- CuAu-ordered InGaSb$_2$ in #115: DFT (r2SCAN) volume of the conventional unit cell 127.9 Å³, number of formula units Z 1, volume per atom 31.98 Å³
- orthorhombic K$_2$Te$_3$ in #62: PBE+D3(BJ) volume of the conventional unit cell (Z = 4) 724.0 Å³, volume per atom 36.20 Å³
- Al5PAs2Sb2 in Imm2: DFT (r2SCAN) volume of the conventional unit cell (20 atoms) 496.8 Å³, volume per atom 24.84 Å³
- tetragonal InGa$_3$Al$_2$P$_6$ in #115: PET-OMAD-S (machine-learned potential) volume of the conventional unit cell 252.7 Å³, number of atoms in the cell 12